r2SCAN meta-GGA run on Cd3Lu in Cmcm finished: reflectivity for light of wavelength 450 nm = 57 %, reflectivity for light of wavelength 550 nm = 58 %, reflectivity for light of wavelength 633 nm = 61 %, reflectivity for light of wavelength 650 nm = 62 %
r2SCAN meta-GGA run on Mg2Pt5B in I4mm finished: relative increase in electrical resistivity with temperature at room temperature = 0.36 % per K, 77 K resistivity = 2.8 μΩ-cm, 300 K resistivity of a 8 nm line along the most conductive of the three axes = 25 μΩ-cm, current-weighted MFP at room temperature = 12 nm, Drude lifetime τ_D at room temperature = 19 fs, electronic thermal conductivity from the Wiedemann–Franz law at room temperature = 51 W m⁻¹ K⁻¹
r²SCAN+rVV10 run on P4/mmm FePd(001) on Pm-3m NbRh3(100) finished: work of separation W_sep = 5.67 J/m2, minimum interfacial distance = 2.59 Å, V_CPD = -0.177 eV
r2SCAN meta-GGA run on NbTa2C2 in C2/c finished: formation energy from the elements = -0.65 eV/atom
r2SCAN meta-GGA run on PdSnB2O6 in P-1 finished: V_zz(Sn) = -16.7 ×10²¹ V/m², (V_xx − V_yy)/V_zz at the Sn site = 0.27, V_zz(B) = 2.68 ×10²¹ V/m², (V_xx − V_yy)/V_zz at the B site = 0.21, magnitude of the B quadrupole coupling constant = 2.63 MHz, highest B NQR frequency = 1.33 MHz
r2SCAN meta-GGA run on Mo4VTi in P4/mmm finished: closest Mo–Mo contact distance = 2.67 Å, V–Mo nearest-neighbor distance = 2.69 Å, Ti–Mo nearest-neighbor distance = 2.75 Å
PBEsol+SOC run on SnAu in Pnma finished: plasma frequency along the a axis = 6.8 eV, b-axis plasma energy = 7.1 eV, plasma energy along the c axis = 7.2 eV
r²SCAN+rVV10 run on C16H20CuN14 in P-1 finished: conduction-band effective mass = 32.00 m_e